Within r²SCAN with hybrid band edges, a-SiTiO4 in contact with GaN (remark: a learned potential made the glass) is found to have a valence band offset (hole barrier) of 1.849 eV.
Within r²SCAN+rVV10, EuV2O2F8 (space group No. 2) is found to have a magnitude of C_Q(O) of 0.908 MHz and a highest O NQR frequency of 0.270 MHz.
Within DFT-r2SCAN, La2Pr2O4Se3 (space group No. 38) is found to have a volume of 21 Å³ per atom.
Within r²SCAN+rVV10, LiPaUSe4 (lithium protactinium uranium selenide) (space group No. 74) is found to have an E_form of -1.5 eV/atom.
Within DFT-r2SCAN, CaPdZn3 intermetallic (space group No. 63) is found to have an unscreened intraband plasma energy of 4.72 eV, a minimum unscreened plasma energy over polarizations of 4.07 eV, a lowest bulk plasmon energy of 11.38 eV, a −ε_1/ε_2 at 633 nm of 0.91, a solar absorptance of an opaque sample of 28 % and a VLT (10 nm film) of 33 %.
hexagonal delafossite copper scandium oxide was studied in DFT-r2SCAN, where its temperature derivative of the valence band maximum energy at 300 K without thermal expansion equals 0.08 meV/K, its shift of the valence band top due to zero-point vibrations in a fixed cell equals 164 meV and its fixed-lattice ΔE_VBM(300 K) equals 179 meV.
Within r²SCAN+rVV10, KIn3Br4 (potassium indium bromide) (space group No. 13) is found to have a main component V_zz of the EFG tensor at K of -1.03 ×10²¹ V/m², a potassium electric field gradient (EFG) asymmetry parameter of 0.34, a magnitude of C_Q(K) of 1.50 MHz and a highest K NQR frequency of 0.763 MHz.
Within DFT-r2SCAN, InGa2CrS6 (indium gallium chromium sulfide) (space group No. 15) is found to have a B/G of 2.02, a longitudinal wave velocity of 5.61 km s⁻¹, a shear-wave speed c_s of 3.06 km s⁻¹, a mean acoustic wave velocity of 3.42 km s⁻¹, a θ_D of 373 K and a minimal lattice thermal conductivity (k_min) of 0.88 W/(m·K).
Within DFT-r2SCAN, Ta3InC2 (tantalum indium carbide) (space group No. 194) is found to have a computed energy gap including spin-orbit interaction of 0.00 eV.
TlYPuCl6 (space group P-31c) was studied in r²SCAN+U, where its E_form equals -2.2 eV/atom.
BeCdSi2P4 (space group No. 82) was studied in r²SCAN shifted to the HSE06 gap, where its computed absorption onset energy minus bandgap equals 0.53 eV, its direct absorption edge (α = 10 μm⁻¹) equals 3.01 eV, its direct-transition absorption coefficient α(589 nm) equals 0.036 per μm and its theoretical maximum power conversion efficiency of a 0.5 μm thick solar cell from direct absorption equals 11.0 %.
Ba2Pt6SbP (space group C2/m) was studied in DFT-r2SCAN, where its ⟨q_Bader⟩(Ba) equals 1.38 e, its ⟨q_Bader⟩(Pt) equals -0.56 e, its ⟨q_Bader⟩(Sb) equals 0.42 e and its ⟨q_Bader⟩(P) equals 0.16 e.
Within r²SCAN+U+rVV10, Ca2YbCu2O4Br2 (space group I4/mmm) is found to have an E_form of -2.2 eV/atom.
CuHg2AlSe4 (copper mercury aluminum selenide) (space group No. 121) was studied in HISS, where its effective mass of electrons equals 0.11 m_e.
NaBS2O8 (space group No. 13) (at T = 300 K) was studied in DFT-r2SCAN, where its median group velocity of heat-carrying phonons equals 2.4 km s⁻¹.
AlNbO4 (aluminum niobate) (space group No. 30) (uniaxial [100] strain of +0.8%) was studied in DFT-HSE06, where its softest optical mode frequency at q = 0 (negative if unstable) equals 148.9 cm⁻¹.
Within DFT-PBEsol, Ho5S7 (space group C2/m) is found to have a shear modulus G of 43 GPa and an elastic modulus (E) of 110 GPa.
RbBrF2 (space group No. 166) was studied in DFT-HSE06, where its crystallographic density D_x equals 3.034 g cm⁻³, its mean nearest-neighbor separation equals 2.187 Å, its a-axis lattice constant equals 4.581 Å, its lattice parameter c equals 18.37 Å and its average of the 6 shortest interatomic distances from the Rb site equals 2.865 Å.
A (10-10) film of Zr3RhCo2Ga3 (about 12 Å thick (on the ordered crystal's own axes), with Ni for the outermost Co) was studied in DFT-HSE06, where its electron work function equals 4.0 eV.
A neutral missing O atom (Va_O) (site 1 of 2) in CaHfV2O8 (calcium hafnium vanadium oxide) (space group No. 119) (36-atom supercell) was studied in DFT-PBEsol (remark: doubtful: the cell isn't fully relaxed), where its total magnetic moment per cell equals 0.074 Bohr magnetons and its maximum local spin moment equals 0.131 Bohr magnetons.
Pb2FeTaO6 (lead iron tantalate) (space group No. 123) (-3.6% equibiaxial strain in (110)) was studied in DFT-r2SCAN (remark: not the ground state), where its a-axis lattice constant equals 3.974 Å, its lattice parameter c equals 7.812 Å, its crystallographic density D_x equals 10.08 g cm⁻³, its mean nearest-neighbor separation equals 2.096 Å, its distance from iron to the closest atom in its first coordination shell equals 1.970 Å and its d_max from Fe to its first coordination shell equals 1.987 Å.
Mn4P6ON12 (space group No. 217) was studied in DFT-r2SCAN, where its distance to the convex hull equals 0.0 meV/atom, its cohesive energy equals 4.85 eV/atom and its crystallographic density D_x equals 3.63 g cm⁻³.
Sr2CaLaIr intermetallic (space group No. 123) was studied in DFT-r2SCAN, where its Bader volume averaged over Sr sites equals 26.4 Å³, its Bader volume averaged over Ca sites equals 62.4 Å³, its Bader volume averaged over La sites equals 39.1 Å³ and its Bader volume averaged over Ir sites equals 48.1 Å³.
SrIn6Sn2 intermetallic (space group No. 164) was studied in DFT-r2SCAN, where its electron occupation of the 5s subshell per indium atom equals 1.3, its mean energy of the filled indium 5s states measured from the Fermi level equals -4.74 eV, its electron occupation of the 5p subshell per indium atom equals 1.8, its mean energy of the filled indium 5p states measured from the Fermi level equals -3.48 eV, its electron occupation of the 5s subshell per tin atom equals 1.5 and its mean energy of the filled tin 5s states measured from the Fermi level equals -6.97 eV.